Within r2SCAN+rVV10, indium oxyfluoride (space group No. 59) is found to have an in-plane electron effective mass of 0.28 m_e, an electron density-of-states effective mass of 0.29 m_e, a CB effective density of states at room temperature of 4e+18 cm⁻³, a gap to the next-higher conduction band of 3.89 eV, a hole mass of 1.7 m_e and an effective mass of holes within the layers of 1.2 m_e.
NiPdZn2 (space group No. 123) was studied in DFT (r2SCAN) (remark: metallic, and in good metals electrons carry most of the heat), where its K/G equals 2.56, its longitudinal speed of sound equals 5.10 km/s, its S-wave velocity V_S equals 2.59 km/s, its average acoustic velocity equals 2.90 km/s, its Debye temperature (Θ_D) equals 369 K and its theoretical minimum κ_L equals 1.0 W/mK.